[DFT (r2SCAN)] CuAu-ordered Ga2AsP: cell volume V = 85.80 Å³, number of formula units Z = 1, volume per atom = 21.45 Å³
[DFT (r2SCAN)] CsTl3Cd2Ti2O8 [P-4]: cell volume V = 297.4 Å³, number of formula units Z = 1
[DFT (PBEsol)] ordered Hf0.25Ti0.75C [Pm-3m]: cell volume V = 84.45 Å³, number of atoms in the cell = 8
[PET-OMAD-S (machine-learned potential)] alpha-titanium: cell volume V = 33.42 Å³, number of atoms in the cell = 2